Calculated properties

We ran r²SCAN on Sr2TmSbO6 in P21/c and found that its strongest IR peak position is 350 1/cm, its integrated intensity of the strongest infrared absorption band is 978 km/mol, its total integrated IR intensity is 7572 km/mol and its maximum polar LO phonon wavenumber is 726 1/cm.

We ran r2SCAN+rVV10 and r2SCAN on orpiment (As2S3) in P21/c and found that its strongest IR peak position is 282 1/cm, its integrated intensity of the strongest infrared absorption band is 515 km/mol, its total integrated IR intensity is 1155 km/mol and its maximum polar LO phonon wavenumber is 396 1/cm.

When Sr3B2O6 in No. 167 is calculated with r²SCAN, the strongest IR peak position is 1205 1/cm, the integrated intensity of the strongest infrared absorption band is 3366 km/mol, the total integrated IR intensity is 7431 km/mol and the maximum polar LO phonon wavenumber is 1329 1/cm.

When MnB2S4O16 in No. 14 is calculated with r2SCAN+U and HSE06, the strongest IR peak position is 873 1/cm, the integrated intensity of the strongest infrared absorption band is 3721 km/mol, the total integrated IR intensity is 17948 km/mol and the maximum polar LO phonon wavenumber is 1412 1/cm.

When orthorhombic GaLiS2 is calculated with r²SCAN, the strongest IR peak position is 350 1/cm, the integrated intensity of the strongest infrared absorption band is 275 km/mol, the total integrated IR intensity is 1398 km/mol and the maximum polar LO phonon wavenumber is 443 1/cm.

We ran r2SCAN+U and HSE06 on the zinc cobalt aluminum oxide Zn3CoAl8O16 in No. 115 and found that its strongest IR peak position is 482 1/cm, its integrated intensity of the strongest infrared absorption band is 8068 km/mol, its total integrated IR intensity is 20001 km/mol and its maximum polar LO phonon wavenumber is 835 1/cm.

We ran r2SCAN+rVV10 and r2SCAN on the cadmium beryllium selenide Cd3BeSe4 in No. 215 and found that its strongest IR peak position is 425 1/cm, its integrated intensity of the strongest infrared absorption band is 1268 km/mol, its total integrated IR intensity is 2090 km/mol and its maximum polar LO phonon wavenumber is 446 1/cm.

When rhombohedral MnNiLa2O6 is calculated with PBEsol+U, the strongest IR peak position is 412 1/cm, the integrated intensity of the strongest infrared absorption band is 2160 km/mol, the total integrated IR intensity is 9281 km/mol and the maximum polar LO phonon wavenumber is 672 1/cm.

We ran r2SCAN+U and HSE06 on SrMn2P4O14 in No. 2 and found that its strongest IR peak position is 933 1/cm, its integrated intensity of the strongest infrared absorption band is 2650 km/mol, its total integrated IR intensity is 19263 km/mol and its maximum polar LO phonon wavenumber is 1262 1/cm.

When Ag2ZnC2O6 in No. 148 is calculated with r²SCAN, the strongest IR peak position is 1375 1/cm, the integrated intensity of the strongest infrared absorption band is 7437 km/mol, the total integrated IR intensity is 8906 km/mol and the maximum polar LO phonon wavenumber is 1514 1/cm.

We ran r²SCAN on Zn5SeS4 in No. 119 and found that its strongest IR peak position is 273 1/cm, its integrated intensity of the strongest infrared absorption band is 1401 km/mol, its total integrated IR intensity is 2547 km/mol and its maximum polar LO phonon wavenumber is 335 1/cm.

We ran r2SCAN+U and HSE06 on CrP3O9 in No. 14 and found that its strongest IR peak position is 965 1/cm, its integrated intensity of the strongest infrared absorption band is 1741 km/mol, its total integrated IR intensity is 11445 km/mol and its maximum polar LO phonon wavenumber is 1342 1/cm.

We ran r²SCAN on y-Y2Si2O7 and found that its strongest IR peak position is 954 1/cm, its integrated intensity of the strongest infrared absorption band is 1488 km/mol, its total integrated IR intensity is 8657 km/mol and its maximum polar LO phonon wavenumber is 1114 1/cm.

We ran r2SCAN+U and HSE06 on CoWP2O8 in No. 11 and found that its strongest IR peak position is 1081 1/cm, its integrated intensity of the strongest infrared absorption band is 1784 km/mol, its total integrated IR intensity is 9415 km/mol and its maximum polar LO phonon wavenumber is 1285 1/cm.

When C4H6FKN2O6S in No. 2 is calculated with r2SCAN+rVV10 and r2SCAN, the strongest IR peak position is 3253 1/cm, the integrated intensity of the strongest infrared absorption band is 1696 km/mol, the total integrated IR intensity is 10995 km/mol and the maximum polar LO phonon wavenumber is 3639 1/cm.

We ran r2SCAN+U and HSE06 on the manganese chromium oxide Mn2CrO4 in No. 15 and found that its strongest IR peak position is 478 1/cm, its integrated intensity of the strongest infrared absorption band is 838 km/mol, its total integrated IR intensity is 4549 km/mol and its maximum polar LO phonon wavenumber is 715 1/cm.

When triclinic V2NiO6 is calculated with PBEsol+U, the strongest IR peak position is 587 1/cm, the integrated intensity of the strongest infrared absorption band is 1359 km/mol, the total integrated IR intensity is 10158 km/mol and the maximum polar LO phonon wavenumber is 1023 1/cm.

When X2-Y2SiO5 in No. 15 is calculated with r²SCAN, the strongest IR peak position is 969 1/cm, the integrated intensity of the strongest infrared absorption band is 878 km/mol, the total integrated IR intensity is 6473 km/mol and the maximum polar LO phonon wavenumber is 1050 1/cm.

When V2O11Se2 in No. 15 is calculated with r²SCAN, the strongest IR peak position is 677 1/cm, the integrated intensity of the strongest infrared absorption band is 5256 km/mol, the total integrated IR intensity is 16675 km/mol and the maximum polar LO phonon wavenumber is 1100 1/cm.

When InP3O9 in No. 9 is calculated with r²SCAN, the strongest IR peak position is 1087 1/cm, the integrated intensity of the strongest infrared absorption band is 1594 km/mol, the total integrated IR intensity is 10287 km/mol and the maximum polar LO phonon wavenumber is 1330 1/cm.

We ran r2SCAN+rVV10 and r2SCAN on AlCdAsSe in No. 160 and found that its strongest IR peak position is 345 1/cm, its integrated intensity of the strongest infrared absorption band is 542 km/mol, its total integrated IR intensity is 1097 km/mol and its maximum polar LO phonon wavenumber is 377 1/cm.

When the magnesium cobalt oxide Mg6CoO8 in No. 225 is calculated with r2SCAN+U and HSE06, the strongest IR peak position is 452 1/cm, the integrated intensity of the strongest infrared absorption band is 3539 km/mol, the total integrated IR intensity is 8036 km/mol and the maximum polar LO phonon wavenumber is 700 1/cm.

When T-TaYO4 in No. 88 is calculated with r²SCAN, the strongest IR peak position is 642 1/cm, the integrated intensity of the strongest infrared absorption band is 2475 km/mol, the total integrated IR intensity is 5716 km/mol and the maximum polar LO phonon wavenumber is 813 1/cm.

When alpha-Na2S2 in No. 189 is calculated with r²SCAN, the strongest IR peak position is 207 1/cm, the integrated intensity of the strongest infrared absorption band is 266 km/mol, the total integrated IR intensity is 494 km/mol and the maximum polar LO phonon wavenumber is 273 1/cm.